At the r2SCAN+rVV10 level, trigonal AgCl6NaNp (P-31c) shows a minimum neptunium–chlorine bond distance d_min of 2.61 Å, a minimum silver–chlorine bond distance d_min of 2.73 Å and a minimum sodium–chlorine bond distance d_min of 2.75 Å. According to HSE06, zinc incorporated on the cobalt sublattice (Zn_Co) (next to 2 Co and 10 Cu) in orthorhombic Co2Cu5Pt (Cmmm) (on 1 of 8 sublattice sites) (remark: doubtful) has a total magnetic moment per cell of 14.41 μB. According to r2SCAN, tetragonal CdF8Hg2Sr (I-4m2) has a conduction-band effective mass of 0.46 m_0. According to r2SCAN+rVV10, triclinic C13H20BNO2 (P-1) has a mean Bader charge on carbon atoms of 0.06 e, a mean Bader charge on hydrogen atoms of 0.04 e, a mean Bader charge on boron atoms of 2.26 e, a mean Bader charge on oxygen atoms of -1.34 e and a mean Bader charge on nitrogen atoms of -1.26 e. According to optB88-vdW, hexagonal dimanganese nitride (P63/mmc) has a density of states within about 0.2 eV of the Fermi energy of 0.905 states/eV per atom. According to HSE06, the (20-1) surface plane of X2-erbium oxyorthosilicate (C2/c) (outermost layer O, subsurface O, from the bulk band edges) (remark: 4f levels left out) has a surface EA of 1.1 eV. According to PBEsol, SrRhGe3 (I4mm) has a lowest optical phonon frequency at Γ (imaginary shown as negative) of 104.5 cm⁻¹, a 300 K lattice-scattering resistivity in the basal plane of 28.45 μΩ-cm, a c-axis resistivity due to electron-phonon scattering at 300 K of 21.20 μΩ-cm, an electron-phonon coupling parameter of 0.413 and an electron mean free path (EMFP) at 300 K of 8.063 nm. At the r2SCAN level, CaEu2Cu2O6 (C2/c) shows a stiffness coefficient c11 of 237 GPa, a stiffness coefficient c12 of 111 GPa, a stiffness coefficient c13 of 54.1 GPa, a stiffness coefficient c22 of 245 GPa, a stiffness coefficient c23 of 58.2 GPa and a stiffness coefficient c33 of 165 GPa. According to r2SCAN, orthorhombic CuSSe2SrY (Cmcm) has a frequency of the strongest Raman-active phonon of 181 cm⁻¹, an area percentage of the strongest Raman peak of 34, a differential Raman cross section per unit volume of the strongest line of 450 ×10⁻⁹ per cm per sr, a Raman efficiency summed over all modes of 1300 ×10⁻⁹ per cm per sr and an average electronic contribution to the dielectric constant of 6.61. At the HSE06 level, Rb on Sm's site in RbSmO2 (R-3m) (remark: further charges may be stable; 4f levels left out) shows a (−1/−2) thermodynamic transition level above the valence band edge of 1.14 eV and a (−1/−2) thermodynamic transition level below the conduction band edge of 3.79 eV. At the r2SCAN+rVV10 with HSE06 band edges level, a hydrogen-site vacancy (V_H) in orthorhombic C14H10N6S4Zn (P21212) (equilibrated with the material's decomposition phases, lattice site 4c (0.22, 0.22, 0.93)) shows a defect formation energy of the +1 charge state for EF at the valence band edge of 0.94 eV, a defect formation energy of the 0 charge state for EF at the valence band edge of 1.65 eV and a defect formation energy of the -1 charge state for EF at the valence band edge of 2.79 eV. At the r2SCAN+rVV10 and r2SCAN level, Cu2BeGeTe4 (I-4) (remark: signs depend on the cell's orientation) shows a piezoelectric matrix element d14 (strain-charge form) of 2.3 pC/N, a piezoelectric matrix element d15 (strain-charge form) of -1.6 pC/N, a piezoelectric matrix element d31 (strain-charge form) of -0.4 pC/N and a piezoelectric matrix element d36 (strain-charge form) of 1.2 pC/N. According to r2SCAN+rVV10, Tl4HgBr6 (P4/mnc) has an upper limit of the phonon spectrum of 214 cm⁻¹, a highest zone-center longitudinal optical phonon frequency of 212 cm⁻¹, a mean vibrational frequency of 67 cm⁻¹, an equivalent Debye temperature for the first phonon frequency moment of 129 K, a largest frequency gap in the phonon band structure of 49 cm⁻¹ and a zero-point energy of 12.5 meV atom⁻¹. According to r2SCAN with HSE06 band edges, an oxygen-site vacancy (V_O) in orthorhombic ordered Mg0.25Zn0.75O (Pmn21) (lattice site 2a (0 0.17 0.62), growth environment most favourable for its incorporation) (remark: further charges may be stable) has a formation energy with the Fermi level at midgap of 0.60 eV. At the MEAM (force field) level, V4Ni (C2/m) (+3% biaxial strain in the (001) plane) (remark: without LO-TO splitting) shows a highest optical phonon frequency at Γ of 282 cm⁻¹. According to r2SCAN, orthorhombic Al5Co6Ga (Cmmm) has a ΔHf of -0.5 eV per atom. At the r2SCAN level, tetragonal AgAlS4Si (I-4) (remark: without LO-TO splitting) shows a highest optical phonon frequency at Γ of 524 cm⁻¹. At the G0W0@r2SCAN level, AgIn2Se4 (I-4) (start: r²SCAN) shows a G0W0 electron lifetime at 2 eV of 12.9 fs, an electron IMFP at 2 eV (G0W0) of 5.2 nm, a hot-hole lifetime at 2 eV (G0W0) of 1.4 fs, a hole λ_inel (2 eV, G₀W₀) of 0.36 nm and an electron IMFP at 5 eV (G0W0) of 1.0 nm. According to HSE06, tin hopping between interstitial positions in orthorhombic disilicon dinitride oxide (charge state 0) has a migration barrier along [0 0 1] of 0.95 eV. At the r2SCAN+rVV10 level, Ti5Se4 (110)/Ti2O (01-11) shows an ideal work of separation (W_sep) of 1.71 J/m², a closest atomic contact across the interface of 2.21 Å and a work function difference (Ti5Se4 minus Ti2O) of 0.02 eV. According to r2SCAN+rVV10, rhombohedral beryllium telluride (R-3m) has a lattice vibrational free energy at 50 K of 47 meV atom⁻¹, a lattice vibrational free energy at 100 K of 43 meV atom⁻¹, a lattice vibrational free energy at 200 K of 26 meV atom⁻¹, a lattice vibrational free energy at 298 K of 1 meV atom⁻¹, a lattice vibrational free energy at 600 K of -118 meV atom⁻¹ and a lattice vibrational free energy at 1000 K of -332 meV atom⁻¹. At the r2SCAN level, rhombohedral Be3Ta (R-3m) shows an unscreened free-electron (Drude) plasma energy of 3.58 eV, a smallest eigenvalue of the unscreened plasma frequency tensor of 3.26 eV, a lowest volume plasmon energy Ep of 20.96 eV, a Q_LSP (−ε′/ε″) at 633 nm of 0.01, an opaque-surface solar absorptance α_sol of 44 % and a luminous transmittance T_lum for a 10 nm thin film of 25 %. According to r2SCAN+rVV10, orthorhombic FeC6N2H4Br2 (Pmc21) has a conduction-band effective mass of 3.70 m_0. According to r2SCAN+rVV10, cubic Cr2CuTe4 (Fd-3m) has a ΔHf of -0.4 eV per atom. According to r2SCAN, orthorhombic Au10LaSr (Pmmm) has a DOS at EF with SOC of 0.44 per eV per atom. At the r2SCAN level, orthorhombic Al5Fe6Nb (Immm) shows a stiffness coefficient c44 of 112 GPa, a stiffness coefficient c55 of 48.7 GPa and a stiffness coefficient c66 of 113 GPa. At the r2SCAN+rVV10 level, HgSnSe (P3m1) shows a one-dimensional rms displacement of Hg atoms at 0 K of 0.044 Å, a one-dimensional rms displacement of Sn atoms at 0 K of 0.046 Å and a one-dimensional rms displacement of Se atoms at 0 K of 0.051 Å. According to r2SCAN, Ru2Si on top of Si (100), with Ba segregation has an interface energy of -0.39 J/m². At the HSEsol level, the (101) surface of Y5PtZn4 (P4/mmm) (13.8 Å film) shows a calculated band gap of 0.0 eV. According to r2SCAN, orthorhombic GeMg2N4Si (Pmn21) (for T = 300 K) has a lattice thermal conductivity along the a axis of 75 W/(m·K), a phonon thermal conductivity along b of 45 W/(m·K) and a κ_lat (c axis) of 70 W/(m·K). According to r2SCAN+rVV10 with HSE06 band edges, a tellurium-site vacancy (V_Te) in orthorhombic CdSTe4Zn4 (Imm2) (Wyckoff 4d, x = 0, y = 0.1, z = 0.3, most favourable chemical potentials for this defect) has a defect formation energy of the +2 charge state for EF at the valence band edge of 0.67 eV, a defect formation energy of the +1 charge state for EF at the valence band edge of 1.72 eV, a defect formation energy of the 0 charge state for EF at the valence band edge of 2.07 eV, a defect formation energy of the -1 charge state for EF at the valence band edge of 3.81 eV, a defect formation energy of the -2 charge state for EF at the valence band edge of 5.11 eV and a defect formation energy of the -3 charge state for EF at the valence band edge of 7.91 eV. According to r2SCAN, monoclinic AgY5 (C2/m) has a d(log moment)/d(log volume) of 2.07 and a modulus of hydrostatic compression of 43.1 GPa.